DFT results

We ran r2SCAN+U+rVV10 on CoMnO4 (C2/m) and found that its C44 is 89.5 GPa, its C55 is 64.8 GPa, its C66 is 40.7 GPa, its C15 is -25.3 GPa, its C25 is -29.7 GPa and its C35 is -101 GPa.

We ran r²SCAN on CsSrNp2O7 (P4/mmm) and found that its total magnetic moment per atom is 0.09 μ_B/atom.

When holes in Ba3Se2S (P-3m1) is calculated with HSE06 + SOC, the (S²σ/τ)_max at T = 300 K is 13 ×10¹⁰ W/(m K² s), the (S²σ/τ)_max at T = 600 K is 32 ×10¹⁰ W/(m K² s) and the (S²σ/τ)_max at T = 900 K is 46 ×10¹⁰ W/(m K² s).

We ran GGA-PBEsol on Pt5Tl (Cmmm) and found that its lowest optical phonon frequency at Γ (imaginary shown as negative) is 74.41 cm^-1.

We ran SevenNet-0 (machine-learned potential) on Zr2Zn3Ge (Pmm2) and found that its lowest optical phonon frequency at Γ (imaginary shown as negative) is 62.58 cm^-1.

We ran the Boltzmann equation for a metal (on r2SCAN's electron-phonon coupling, with PBEsol's spin-orbit correction) on Zr2CBi (P63/mmc) and found that its electronic mean free path ℓ at T = 300 K from r²SCAN, with any spin–orbit coupling correction included is 5.8 nm, its phonon-limited electrical resistivity at 300 K is 23.27 μΩ-cm, its ρ(300 K) for 8 nm × 8 nm wire (r2SCAN, SOC-corrected where applicable) is 26.2 μΩ-cm, its τ_Drude (300 K, r2SCAN, SOC-corrected where applicable) is 7.6 fs, its resistivity along the most resistive direction divided by that along the least resistive (r²SCAN, any spin-orbit correction included) is 3.37 and its r2SCAN electron-phonon resistivity at 300 K in the lowest-resistivity direction, including any SOC correction is 17.82 μΩ-cm.

When Sr2MnHfO6 (C2/m) is calculated with r2SCAN+U, the principal EFG component Vzz at the Sr site is -1.24 ×10²¹ V/m², the η of the EFG at Sr is 0.49, the absolute value of the nuclear quadrupole coupling constant of strontium is 9.11 MHz, the frequency of the uppermost Sr NQR line is 1.49 MHz, the principal EFG component Vzz at the Mn site is 0.099 ×10²¹ V/m² and the η of the EFG at Mn is 0.60.

We ran r2SCAN+rVV10 with HSE06 band edges on a phosphorus atom occupying a sulfur lattice site in 1T-zirconium(IV) sulfide and found that its zero-phonon transition energy for electron capture by the q = 0 defect is 1.14 eV, its relaxation energy E_rel (electron capture, initial charge 0) is 0.46 eV, its ⟨ħω⟩ (e⁻ capture, initial q = 0) is 30 meV, its lower limit of the Huang-Rhys parameter for electron capture at q = 0 is 15.2, its classical activation energy for non-radiative electron capture by a centre of charge 0 is 0.25 eV and its free-to-bound emission peak (radiative electron capture, initial q = 0) is 0.68 eV.

When nickel difluoride (Pbcn) is calculated with r2SCAN+U, the principal EFG component Vzz at the Ni site is 0.44 ×10²¹ V/m², the η of the EFG at Ni is 0.13, the absolute value of the nuclear quadrupole coupling constant of nickel is 1.72 MHz, the frequency of the uppermost Ni NQR line is 0.864 MHz, the principal EFG component Vzz at the F site is -9.38 ×10²¹ V/m² and the η of the EFG at F is 0.53.

We ran r²SCAN on MgCoSn (P4/nmm) and found that its mean atomic volume is 18.5 Å³/atom.

We ran r²SCAN on Ba4GaTaO8 (Cmmm) (absolute temperature 600 K) and found that its lattice thermal conductivity is 2.3 W/mK, its lattice thermal conductivity κl in the absence of isotopic disorder is 2.3 W/mK, its lattice contribution to the thermal conductivity with 100 nm grains is 2.0 W/mK, its lattice thermal diffusivity αL is 0.93 mm²/s, its CV/V is 2.52 MJ/(m³ K) and its heat-capacity-weighted anharmonic phonon linewidth as a percentage of frequency is 5.6.

We ran r2SCAN+rVV10 on Rb2GdTbTe4 (P-3m1) and found that its net magnetisation (Tb-4f moments not included) is 0.00 μB per formula unit.